Simulation summary

Within r²SCAN, Ru2CuSn (P3) is found to have a net magnetic moment μ of 0.00 μ_B/atom.
TcP2O7 (P21) was studied in r²SCAN, where its n-type DOS effective mass equals 5.2 m₀, its 300 K effective density of conduction-band states N$_C$ equals 3e+20 cm⁻³, its energy distance to the next-lowest conduction band with the same spin orientation equals 0.01 eV, its hole effective mass m$_p$* equals 7.1 m₀, its valence-band density-of-states effective mass equals 6.9 m₀ and its effective density of states in the valence band at 300 K equals 4.6e+20 cm⁻³.
Within r²SCAN, MgRhSi3 (Imm2) is found to have a DOS at E$_F$ of 0.23 per eV per atom.
K2(H3PO4)(SeO4) (Pc) was studied in r²SCAN, where its m$_e$* at 9° from the ab-plane normal equals 0.70 m₀, its effective electron mass in the b direction equals 0.76 m₀ and its electron effective mass at 9° from the a axis equals 0.77 m₀.
tetragonal Sr$_2$Sc$_2$Sn$_2$O (I4/mmm, tetragonal) was studied in r²SCAN, where its shear modulus of elasticity equals 40.0 GPa, its E-modulus equals 96.9 GPa, its Poisson's ratio equals 0.21, its calculated density equals 4.87 g/cc, its bulk modulus of elasticity equals 54.5 GPa and its universal anisotropy factor A$_U$ equals 0.69.
Within r²SCAN, Ti5Si2P (I4/mcm) is found to have a DOS at E$_F$ of 0.77 per eV per atom.
Cs2BeGeTe4 (Cc) was studied in DD-r²SCANH with spin-orbit coupling, where its calculated E$_g$ equals 1.32 eV.
A C atom occupying an O lattice site complexed with a Zr atom occupying an In lattice site in c-In$_2$O$_3$ was studied in HSE, where its binding energy E$_b$ for n-type limit, E$_F$ = E$_c$ (> 0 is attractive) equals -0.25 eV and its binding energy E$_b$ for neutral pair from neutral constituents (> 0 is attractive) equals -0.25 eV.
Within r²SCAN+rVV10 with HSE06 band edges, Al on the Te site in tetragonal BaAl$_2$Te$_4$ (P4/nbm, tetragonal) (remark: further charges may be stable) is found to have a zero-phonon line for hole capture in charge state 0 of 1.32 eV, a lattice relaxation energy for hole capture by the 0 charge state of 0.58 eV, a ⟨ħω⟩ (h⁺ capture, initial q = 0) of 19 meV, a Huang–Rhys factor (lower bound) for hole capture in the 0 charge state of 30.8, a classical energy barrier for hole capture by multiphonon emission at charge 0 of 0.24 eV and a photoluminescence peak energy for radiative recombination of a valence-band hole with the defect in charge state 0 of 0.74 eV.
monoclinic C$_{12}$H$_{12}$Br$_2$MnN$_4$O$_2$ (C2/c, monoclinic) was studied in r²SCAN+rVV10 shifted to the HSE06 gap, where its calculated absorption onset energy minus bandgap equals 0.04 eV, its direct absorption onset at α = 10 μm⁻¹ equals 4.19 eV, its coefficient of direct absorption for 589 nm light equals 0.00 per μm and its η$_{max}$ of an ideal 0.5 μm thick solar cell (direct transitions only) equals 5.9 %.
A sheet of In8Te2Se3S3 (Cm) (1 layer) was studied in r²SCAN+D3(BJ), where its directionally averaged hole effective mass (harmonic mean) equals 0.277 m₀.
Within r²SCAN, orthorhombic Sc$_6$FeCo$_5$ (Immm, orthorhombic) is found to have a plasma frequency of 3.10 eV, a r.m.s. Fermi speed of 4.32 ×10⁵ m/s, a product of resistivity and mean free path of 23.3 ×10⁻¹⁶ Ω m², a lowest Drude plasma frequency of 3.02 eV, an ω$_p$,max of 3.22 eV and a ρλ product along the best axis of 22.6 ×10⁻¹⁶ Ω m².
Within PET-OMat-S (machine-learned potential), orthorhombic V$_2$WSi$_6$ (C222, orthorhombic) (remark: without LO-TO splitting) is found to have a highest phonon wavenumber at q = 0 (without LO–TO splitting) of 436 cm^-1.
orthorhombic Ba$_4$InNbO$_8$ (Cmmm, orthorhombic) was studied in r²SCAN, where its indium electric field gradient (V$_{zz}$) equals -10.4 ×10²¹ V/m², its EFG asymmetry parameter η at the In site equals 0.06, its magnitude of C$_Q$(In) equals 195 MHz, its highest-frequency In NQR line equals 32.4 MHz, its niobium electric field gradient (V$_{zz}$) equals 1.16 ×10²¹ V/m² and its EFG asymmetry parameter η at the Nb site equals 0.62.
Within GGA-PBEsol, Sc2S3 (Fddd) (-1.2% biaxial strain in the (001) plane) is found to have a directionally averaged hole effective mass (harmonic mean) of 0.446 m₀, a strain energy per atom of 2.424 meV atom⁻¹ and an average in-plane stress (σ$_{xx}$ + σ$_{yy}$)/2 (tensile > 0) of -1.604 GPa.
Within r²SCAN, CePt4Ge12 (Im-3) is found to have a Ce 5d partial density of states at the Fermi level per eV per Ce atom of 0.42, a Ce 4f partial density of states at the Fermi level per eV per Ce atom of 1.27, a Pt 5d partial density of states at the Fermi level per eV per Pt atom of 0.15, a Ge 4s partial density of states at the Fermi level per eV per Ge atom of 0.039 and a Ge 4p partial density of states at the Fermi level per eV per Ge atom of 0.58.
Within r²SCAN, AgGaCr4S8 (F-43m) is found to have a max. atomic-sphere spin moment m$_s$ of 2.74 μ_B and an energy by which the best altermagnetic configuration is favored over the best non-altermagnetic one of -49 meV per magnetic atom.
Within HSE12, cubic Mn$_2$FeIn (F$\bar{4}$3m, cubic) (remark: not the ground state; doubtful; without LO-TO splitting) is found to have a highest phonon wavenumber at q = 0 (without LO–TO splitting) of 199 cm^-1.
A substitutionally disordered alloy of Sc$_{3.875}$Al$_{0.125}$C$_3$ (I$\bar{4}$3d, cubic) was studied in r²SCAN, where its average volume per atom equals 13.3 Å³/atom.
Within r²SCAN shifted to the HSE06 gap, cubic Ba$_2$SrIrO$_6$ (Fm$\bar{3}$m, cubic) is found to have a coefficient of direct absorption for 589 nm light of 0.35 per μm and a η$_{max}$ of an ideal 0.5 μm thick solar cell (direct transitions only) of 14.4 %.
Within r²SCAN, orthorhombic Pd$_2$RuSe$_2$ (Ibam, orthorhombic) is found to have a DOS at E$_F$ of 0.35 per eV per atom.
Within r²SCAN, the (100) surface of CaCu2Al2 (P4/nmm) (4.1 Å film) is found to have an average distance from each atom to its closest neighbor of 2.521 angstrom, a geometric slab thickness excluding atomic radii of 2.669 angstrom and a shortest interatomic distance of 2.416 angstrom.
Within r²SCAN, Y2VCoSi2C (Cm) is found to have an unscreened Drude plasma frequency ħω_p of 1.65 eV, a smallest principal value of unscreened ħω_p of 1.06 eV, a lowest plasmon energy ħω_pl of 16.58 eV, a percentage of solar radiation absorbed by an opaque slab of 50 %, a daylight transmission at 10 nm thickness of 27 % and an energy width ΔE of the hyperbolic window of 0.00 eV.
cubic CaTa$_2$O$_6$ (Pm$\bar{3}$, cubic) was studied in r²SCAN, where its average Ca Bader charge equals 1.64 e, its average Ta Bader charge equals 3.06 e and its average O Bader charge equals -1.29 e.
cubic AcAlO$_3$ (Pm$\bar{3}$m, cubic) was studied in HSE, where its calculated E$_g$ equals 5.60 eV.
Within r²SCAN, tetragonal La$_2$YAlO (P4/mmm, tetragonal) is found to have an average volume per atom of 24.2 Å³/atom.
PbS2 (Pa-3) was studied in HSE, where its electronic part of the relative permittivity (ε$_{el}$) equals 7.92, its refraction index equals 2.81, its Δn equals 0.000, its sub-bandgap reflectance equals 0.226 and its high-frequency polarizability α$_∞$ equals 13.6 Å³ per formula unit.
Within r²SCAN, orthorhombic Ca$_3$Au$_2$Ga$_9$ (Immm, orthorhombic) is found to have a real part of the dielectric constant at a wavelength of 633 nm of -6.2 and an imaginary part of the dielectric function at 633 nm of 31.
Within LDA, hexagonal ZrGa$_2$ (P6/mmm, hexagonal) (sheared by +4.5% between the [0001] and [11$\bar{2}$0] axes) is found to have a density of electronic states g(E) within roughly 0.2 eV on either side of the Fermi level of 0.184 states/eV per atom, a strain energy per atom of 10.22 meV atom⁻¹ and a shear stress of 4.319 GPa.
orthorhombic Lu$_4$AsTe$_3$ (Cmmm, orthorhombic) was studied in HSE (remark: doubtful: it includes the strain energy of another functional's geometry), where its E$_f$ equals -1.42 eV/atom.
Within r²SCAN, MgAgIn2 (I4/mmm) is found to have an unscreened Drude plasma frequency ħω_p of 7.51 eV, a smallest principal value of unscreened ħω_p of 6.65 eV, a lowest plasmon energy ħω_pl of 10.50 eV, a plasmonic quality factor −ε$_1$/ε$_2$ at 633 nm of 1.7, a percentage of solar radiation absorbed by an opaque slab of 15 % and a daylight transmission at 10 nm thickness of 16 %.
Within r²SCAN, tetragonal VMnGa (I4mm, tetragonal) is found to have a bulk modulus B$_0$ of 104 GPa.